HfVSi2 [Pbam] | r²SCAN | unit cell volume 731.0 Å³ | number of formula units Z 12
La3Cu4Sn4 [I-43m] | SevenNet-l3i5 (machine-learned potential) | unit-cell volume (22 atoms) 511.5 Å³
metaarsenic acid (HAsO3) [P21/c] | HSE06 | volume of the conventional unit cell (20 atoms) 269.6 Å³ | volume per atom 13.48 Å³
Hf2NbBi [P4/mmm] | rVV10 | volume of the conventional unit cell (Z = 1) 89.32 Å³ | volume per atom 22.33 Å³
Zr5MoC2N4 [P-6m2] | GGA-PBEsol | unit-cell volume (12 atoms) 140.8 Å³
La2Ni3ZnGa4 [P-4m2] | r²SCAN | conventional cell volume (Z = 1) 178.8 Å³ | volume per atom 17.88 Å³
filled skutterudite LaRu4Sb12 | r²SCAN | cell volume (Z = 2) 815.0 Å³
Ta2NbC2Si [I4mm] | MACE-MPA-0 (machine-learned potential) | unit cell volume (Z = 2) 167.8 Å³